{"formula": "Mn4Pd8MgInBi2", "sg": "C2/m", "xc": "HSE06", "conventional cell volume [Å³]": 545.9, "number of formula units Z": 2, "volume per atom [Å³]": 17.06}